According to PBEsol, V₈CrMo₃ (C2/m) (+1.5% biaxial strain in the (100) plane) has a volume of 13.5 Å³ per atom.
According to r2SCAN+D3, melt-quenched amorphous GeAsS (atomic ratio Ge:As:S = 13:39:48) (remark: a learned potential made the glass) has a calculated gap without tail states of 1.903 eV.